DFT results

r²SCAN+rVV10 run on amorphous Si30Ge18Te36Se16 (remark: a learned potential made the glass) finished: dens. = 4.31 g cm⁻³
MACE-MPA-0 (machine-learned potential) run on gamma-TiAl (P4/mmm), +2.25% uniaxial strain along [110] (remark: without LO-TO splitting) finished: highest-frequency Γ mode without LO–TO splitting = 277 cm-1